{"compound": "monoclinic GaFe6", "space_group": "#12", "system": "(11-1) facet", "method": "r2SCAN", "surface formation energy [J/m²]": 2.33}
{"compound": "orthorhombic Sn3FeMn2", "space_group": "#65", "system": "(110) facet", "method": "r2SCAN", "surface formation energy [J/m²]": 1.06}